r2SCAN+rVV10 with HSE06 band edges run on Cl₈CsH₂Sb in P1̄, No. 2, Sb-site W (remark: further charges may be stable) finished: zero-phonon energy for hole capture at a centre of charge 0 = 1.81 eV, Franck-Condon shift dFC for capture of a hole by a center of charge 0 = 0.46 eV, average phonon energy for hole capture in charge state 0 = 62 meV, classical barrier for nonradiative hole capture in charge state 0 = 0.98 eV, peak emission energy Eem for hole capture at charge 0 (if radiative) = 1.34 eV, photoluminescence linewidth at room temperature for recombination of a valence-band hole with the defect in charge state 0 = 0.44 eV
HSE06 run on AsGaInSb in P3m1, No. 156 (remark: doubtful: it includes the strain energy of another functional's geometry) finished: formation energy from the elements = -0.29 eV/atom